First-principles data

Calculations on Cl6 Cs2 K1 Lu1 (space group Fm$\bar{3}$m) with optB88-vdW yield a unit-cell volume of 1339 Å³, a number of formula units Z of 4 and a volume per atom of 33.46 Å³. With rVV10, we obtain for S1 Se1 Sn4 Te4 (space group P2/m) a unit-cell volume of 306.1 Å³ and a number of formula units Z of 1. Calculations on orthorhombic SrPbO3 (space group Pnma) with r2SCAN+D3 yield a unit-cell volume of 292.4 Å³ and a number of formula units Z of 4. With MACE-MPA-0 (machine-learned potential), we obtain for Co2 Er1 Zr1 (space group Fm$\bar{3}$m) a unit-cell volume of 275.2 Å³ and a number of formula units Z of 4.